Computed values

monoclinic BaSe2 in C2/c, vacant Se site (VSe), in the growth regime where the defect forms most readily / r2SCAN+rVV10 with HSE06 band edges / formation energy (EF = Eg/2) 0.81 eV
Pb2ZrTiO6 (PZT 50/50) in No. 99, Sm-on-Pb substitution, Δμ at the growth limit of lowest defect ΔH_f / r2SCAN with HSE06 band edges (remark: further charges may be stable) / formation energy (EF = Eg/2) 0.05 eV